Simulation summary

Within r²SCAN+U, monoclinic Gd3Fe4CmO12 (Pm) is found to have an average net Bader charge per Gd atom of 2.16 e, an average net Bader charge per Fe atom of 1.89 e, an average Bader charge of Cm of 2.12 e and an average net Bader charge per O atom of -1.35 e. tetragonal Cu2HgO4 (I41/amd) was studied in r²SCAN, where its Cu-projected ⟨ωph⟩ equals 273 1/cm, its Hg-projected ⟨ωph⟩ equals 68 1/cm and its O-projected ⟨ωph⟩ equals 447 1/cm. Within PBEsol, rhombohedral Ga5P2As2Sb (R3m) (at 3 GPa) is found to have a mean atomic volume of 22 Å3/atom. cubic ordered Sr0.5Ca0.5B6 (Fm-3m) was studied in r²SCAN, where its volume-specific absorption cross-section σ_abs/V of a small sphere in H₂O (400–700 nm) equals 3.1 μm²/μm³ and its volume-specific absorption cross-section σ_abs/V of a small sphere in H₂O (700–1350 nm) equals 0.03 μm²/μm³.